Calculated properties

## La7Co2Sn3 [Cmmm]
r²SCAN results
occupation n_5d per La atom: 2.2
mean energy of the filled lanthanum 5d states measured from the Fermi level: -1.83 eV
occupation n_4f per La atom: 0.2
mean energy of the filled lanthanum 4f states measured from the Fermi level: -1.34 eV
occupation n_3d per Co atom: 7.9
mean energy of the filled cobalt 3d states measured from the Fermi level: -2.24 eV

## SrAgAlSn2 [I-4m2]
r²SCAN results
occupation n_5p per Sn atom: 3.3
mean energy of the filled tin 5p states measured from the Fermi level: -3.18 eV

## rutile NiF2 [No. 136]
r2SCAN+U results
occupation n_3d per Ni atom: 8.1
occupied Ni 3d band center relative to the valence band maximum: -1.72 eV
occupation n_2p per F atom: 5.7
occupied F 2p band center relative to the valence band maximum: -3.36 eV

## CaF [P4/nmm]
r2SCAN+rVV10 results
occupation n_2p per F atom: 5.8
mean energy of the filled fluorine 2p states measured from the Fermi level: -8.21 eV

## MgCo2In5 [No. 84]
r²SCAN results
occupation n_3d per Co atom: 8.0
mean energy of the filled cobalt 3d states measured from the Fermi level: -1.66 eV
occupation n_5s per In atom: 1.2
mean energy of the filled indium 5s states measured from the Fermi level: -5.70 eV
occupation n_5p per In atom: 2.2
mean energy of the filled indium 5p states measured from the Fermi level: -3.44 eV

## Sc5MgAl4 [No. 123]
r²SCAN results
occupation n_3d per Sc atom: 2.0
mean energy of the filled scandium 3d states measured from the Fermi level: -1.64 eV
occupation n_3p per Al atom: 2.4
mean energy of the filled aluminum 3p states measured from the Fermi level: -2.62 eV

## MnB2 [No. 71]
r²SCAN results
occupation n_3d per Mn atom: 5.9
mean energy of the filled manganese 3d states measured from the Fermi level: -2.66 eV
occupation n_2p per B atom: 2.5
mean energy of the filled boron 2p states measured from the Fermi level: -5.80 eV

## NdBe13 [Fm-3c]
r²SCAN results
occupation n_5d per Nd atom: 2.1
mean energy of the filled neodymium 5d states measured from the Fermi level: -2.48 eV